First-principles data

compound & symmetry & system & theory & remark & result \\
\hline
full-Heusler MnRu$_2$Sb & - & - & SevenNet-0 (machine-learned potential) & - & lowest optical phonon frequency at Γ (imaginary shown as negative) 44.13 cm-1 \\
In$_2$BiTe & R-3m & - & PBEsol + spin-orbit coupling & - & superconducting gap Δ 0.43 meV; relative spread of the superconducting gap 17 %; superconducting London penetration depth 47 nm; coherence length in the superconducting state 230 nm; electronic specific heat coefficient γ including electron-phonon enhancement 8.3 mJ/(K² mol of formula units); D(E$_F$) including both spins 0.49 per eV per atom \\
Hf$_3$ZrO$_8$ & P-1 & - & r2SCAN meta-GGA & - & D$_{calc}$ 9.40 g/cm^3; decomposition energy (negative if stable) 15 meV/atom; cohesive energy E$_c$ 7.73 eV atom⁻¹ \\
Ta$_2$Pd$_3$Se$_8$ & Pbam & - & r2SCAN meta-GGA & - & effective mass of electrons along the crystallographic c axis 0.31 m_e; conduction-band effective mass along a 0.62 m_e; electron effective mass along b 2.3 m_e \\
Mg$_2$SiSe$_4$ & I-42m & evaluated at temperature T = 300 K & r2SCAN+rVV10 & - & phonon frequency below which 50% of the heat is carried 39 cm-1; phonon frequency below which 90% of the heat is carried 114 cm-1 \\
La6CuAl & I4/mmm & - & r2SCAN meta-GGA & - & ε$_2$^inter(0.5 eV) 84; ε$_2$^inter(0.75 eV) 48; ε$_2$^inter(1 eV) 42; ε$_2$^inter(1.25 eV) 39; ε$_2$^inter(1.5 eV) 32; ε$_2$^inter(2 eV) 21 \\
montroydite (HgO) & Pnma & - & HSE06+BSE & - & lowest direct exciton binding energy 0.359 eV \\
ZrFe$_5$Ga$_7$ & Imm2 & - & r2SCAN meta-GGA & - & electron occupation of the 4d subshell per zirconium atom 3.2; mean energy of the filled zirconium 4d states measured from the Fermi level -2.41 eV; electron occupation of the 3d subshell per iron atom 6.8; mean energy of the filled iron 3d states measured from the Fermi level -2.62 eV; electron occupation of the 4s subshell per gallium atom 1.1; mean energy of the filled gallium 4s states measured from the Fermi level -7.02 eV \\
In$_2$Sc$_3$GaN$_6$ & Pm & - & DFT (PBEsol) & - & calculated smallest direct gap 1.476 eV \\
Hg5ZnTe6 & P3m1 & neutral Hg vacancy (site 5 of 5), 48-atom cell, from the pure elements & DFT (PBEsol) & doubtful & defect formation energy 1.48 eV \\
Y$_4$Mg$_3$Au & P4/mmm & - & r2SCAN meta-GGA & - & 450 nm reflectance 48 %; 550 nm reflectance 52 %; 633 nm reflectance 54 %; 650 nm reflectance 54 % \\
Sc$_3$As$_2$ & P4/m & - & r2SCAN meta-GGA & - & DOS(E$_F$) 0.66 per eV per atom \\
C$_{20}$H$_{13}$Br$_2$P & P-1 & - & r2SCAN+D4 & - & calculated energy band gap 3.13 eV \\
K$_2$AgOI & P4/mmm & at the lattice parameters of K$_2$NaOI & rSCAN & - & calculated energy band gap 0.89 eV \\
NaCrF6 & P-1 & - & r2SCAN+U+rVV10 & - & calculated smallest direct gap 0.82 eV \\
Ir$_5$Pt & Cmmm & - & r2SCAN meta-GGA & - & volume 14.4 Å^3/atom \\